First-principles data

crystal	symmetry	system	functional	remark	result
Ge2SSe	I41/amd	at 2 GPa	PET-MAD-S 1.6 (machine-learned potential)	-	lowest Γ-point phonon frequency excluding acoustic modes (imaginary reported as negative) -130.7 cm-1
tetragonal V2Mn	#139	-0.5% (110) biaxial strain	DFT-PBEsol	-	lowest Γ-point phonon frequency excluding acoustic modes (imaginary reported as negative) 228.1 cm-1
trigonal Cd3Mg3S5Te	#156	-	DFT-r2SCAN	-	lowest Γ-point phonon frequency excluding acoustic modes (imaginary reported as negative) 21.30 cm-1
HfTiC	Fmmm	-	DFT-PBEsol	-	lowest Γ-point phonon frequency excluding acoustic modes (imaginary reported as negative) 93.40 cm-1
Hf2Pd3Ag	P4mm	+1% uniaxial strain along [001], other dimensions held	DFT-PBEsol	-	lowest Γ-point phonon frequency excluding acoustic modes (imaginary reported as negative) 78.09 cm-1
LaNi2PC	Cmcm	-	DFT-r2SCAN	-	lowest Γ-point phonon frequency excluding acoustic modes (imaginary reported as negative) 105.8 cm-1
YScGe2O7	C2	-	DFT-r2SCAN	-	lowest Γ-point phonon frequency excluding acoustic modes (imaginary reported as negative) 91.51 cm-1; average ε_∞ 3.468; static refractive index n(0) averaged over directions 1.862
triclinic VNIBr3	#2	-	r2SCAN+D3(BJ)	doubtful: it relaxed to a cell whose proportions differ from the given one's by over 8%	lowest Γ-point phonon frequency excluding acoustic modes (imaginary reported as negative) 38.95 cm-1; average ε_∞ 5.434; static refractive index n(0) averaged over directions 2.331
tetragonal InPdAu6	#139	-	PET-OMat-S (machine-learned potential)	-	lowest Γ-point phonon frequency excluding acoustic modes (imaginary reported as negative) 42.51 cm-1
monoclinic Zr4S5Se3	#6	-	r2SCAN+D3(BJ)	-	lowest Γ-point phonon frequency excluding acoustic modes (imaginary reported as negative) 26.53 cm-1
tetragonal Ir5Al	#123	-	PET-OMat-S (machine-learned potential)	-	lowest Γ-point phonon frequency excluding acoustic modes (imaginary reported as negative) 71.88 cm-1
rhombohedral TaS2	#166	+2.25% [11-20]/[1-100] shear strain	rVV10	-	lowest Γ-point phonon frequency excluding acoustic modes (imaginary reported as negative) 203.0 cm-1
tetragonal AgAlS2	#84	-	DFT-HSE06	-	lowest Γ-point phonon frequency excluding acoustic modes (imaginary reported as negative) 43.98 cm-1
tetragonal Cs2KZrOH5	#107	ε_[100] = -0.5%, uniaxial	DFT-PBEsol	-	lowest Γ-point phonon frequency excluding acoustic modes (imaginary reported as negative) -114.8 cm-1; average ε_∞ 3.342; static refractive index n(0) averaged over directions 1.828
trigonal Ti3Co2Cu	#164	-	EAM (force field)	-	lowest Γ-point phonon frequency excluding acoustic modes (imaginary reported as negative) 113.8 cm-1
monoclinic HfZr2N	#5	ε_[100] = +1%, uniaxial	MACE-MPA-0 (machine-learned potential)	-	lowest Γ-point phonon frequency excluding acoustic modes (imaginary reported as negative) 78.48 cm-1
cubic AlIn3N4	#215	-	GFN1-xTB (tight binding)	-	lowest Γ-point phonon frequency excluding acoustic modes (imaginary reported as negative) 85.43 cm-1
orthorhombic Ta4CN3	#25	-	DFT-PBEsol	-	lowest Γ-point phonon frequency excluding acoustic modes (imaginary reported as negative) 158.4 cm-1; electron-phonon coupling strength λ 0.271; mean free path l_e of conduction electrons at room temperature 7.101 nm
rhombohedral Sn7Se5Te2	#166	+4.5% [11-20]/[0001] shear strain	SevenNet-0 (machine-learned potential)	-	lowest Γ-point phonon frequency excluding acoustic modes (imaginary reported as negative) -41.37 cm-1
tetragonal AuInAg2	#99	-	DFT-PBEsol	-	lowest Γ-point phonon frequency excluding acoustic modes (imaginary reported as negative) 71.99 cm-1
tetragonal Cu2NiSn	#123	ε_[110] = -4.5%, uniaxial	DFT-HSE06	-	lowest Γ-point phonon frequency excluding acoustic modes (imaginary reported as negative) 113.2 cm-1
tetragonal MgZnHg2S4	#121	keeping the MgCdHg2S4 lattice	DFT-HSE06	-	lowest Γ-point phonon frequency excluding acoustic modes (imaginary reported as negative) 35.91 cm-1
rhombohedral YCoH6	#166	-	DFT-PBEsol	-	lowest Γ-point phonon frequency excluding acoustic modes (imaginary reported as negative) 92.28 cm-1
rhombohedral CdHfO3	#148	-	DFT-PBEsol	-	lowest Γ-point phonon frequency excluding acoustic modes (imaginary reported as negative) 102.4 cm-1; average ε_∞ 4.755; static refractive index n(0) averaged over directions 2.181; birefringence n_∥ − n_⊥ relative to the optic axis -0.084